Calculated properties

[vdW-DF-cx] L12 Al₃Y: unit cell volume = 75.87 Å³, number of atoms in the cell = 4
[r2SCAN meta-GGA] Cs₉C₂N₂I₇ [Immm]: unit cell volume = 2029 Å³, number of atoms in the cell = 40
[rev-vdW-DF2] BiIn₅S₉ [Cm]: unit cell volume (Z = 2) = 698.6 Å³
[optPBE-vdW] TiWS2Te2 [P-6m2]: unit cell volume = 139.3 Å³, number of atoms in the cell = 6
[DFT (PBEsol)] PbO [Pm3̄m]: unit cell volume = 31.42 Å³, number of formula units Z = 1, volume per atom = 15.71 Å³
[r2SCAN+rVV10] Ti5TaAl2C4 [P-3m1]: unit cell volume = 153.2 Å³, number of formula units Z = 1
[r2SCAN meta-GGA] Hf2Fe17 [P63/mmc]: unit cell volume = 495.1 Å³, number of formula units Z = 2, volume per atom = 13.03 Å³
[DFT (PBEsol)] Mo₃TiC₃N [P3m1]: unit cell volume (8 atoms) = 81.27 Å³, volume per atom = 10.16 Å³